{"formula": "Y4ZrN5", "sg": "I4/m", "xc": "r2SCAN meta-GGA", "degree of elongation of the equilibrium particle shape": 1, "ECS flatness": 1.04, "mean specific surface energy of the Wulff polyhedron [J m-2]": 1.208, "formation energy of a 5-nanometer particle [eV atom⁻¹]": -1.809, "ECS sphericity": 0.81}
{"formula": "Cu3GaTe4", "sg": "Pmn2_1", "xc": "r2SCAN+rVV10", "remark": "with most of the surface rearranged", "degree of elongation of the equilibrium particle shape": 1.02, "ECS flatness": 1.06, "Wulff area fraction of the main facet family [%]": 18, "mean specific surface energy of the Wulff polyhedron [J m-2]": 0.518, "formation energy of a 5-nanometer particle [eV atom⁻¹]": -0.076, "ECS sphericity": 0.96}
{"formula": "U3Si2C2", "sg": "I4/mmm", "xc": "r2SCAN meta-GGA", "degree of elongation of the equilibrium particle shape": 1.09, "ECS flatness": 1, "mean specific surface energy of the Wulff polyhedron [J m-2]": 1.52, "formation energy of a 5-nanometer particle [eV atom⁻¹]": -0.197, "ECS sphericity": 0.95}
{"formula": "MoNi2Ir", "sg": "Pnma", "xc": "r2SCAN meta-GGA", "degree of elongation of the equilibrium particle shape": 1.03, "ECS flatness": 1.03, "mean specific surface energy of the Wulff polyhedron [J m-2]": 2.69, "formation energy of a 5-nanometer particle [eV atom⁻¹]": 0.092, "ECS sphericity": 0.95}